Calculated properties

hexagonal Ti2BSb (space group P63/mmc)
functional: DFT (r2SCAN)
conventional cell volume: 126.6 Å³
number of atoms in the cell: 8
volume per atom: 15.82 Å³

cubic ZrAg3 (space group Pm-3m)
functional: DFT (r2SCAN)
conventional cell volume: 76.06 Å³
number of formula units Z: 1

orthorhombic Sc4Sb3S (space group Cmmm)
functional: hybrid DFT (HSE06)
conventional cell volume (16 atoms): 372.8 Å³
volume per atom: 23.30 Å³

orthorhombic Mo3CAs (space group Cmcm)
functional: MACE-MPA-0 (machine-learned potential)
unit cell volume: 263.3 Å³
number of formula units Z: 4
volume per atom: 13.17 Å³

rhombohedral SrCr3Si (space group R-3m)
functional: DFT (r2SCAN)
conventional cell volume (hexagonal axes, Z = 24): 2407 Å³

LiCaBN2 (space group I-4m2)
functional: DFT (LDA)
conventional cell volume: 154.1 Å³
number of atoms in the cell: 10

rhombohedral PtCuOSe (space group R3m)
functional: DFT (PBEsol)
unit cell volume (hexagonal axes, Z = 3): 168.6 Å³

rhombohedral Ag2RuTaO6 (space group R-3)
functional: hybrid DFT (HSE06)
unit cell volume (hexagonal axes): 348.6 Å³
number of atoms in the cell: 30
volume per atom: 11.62 Å³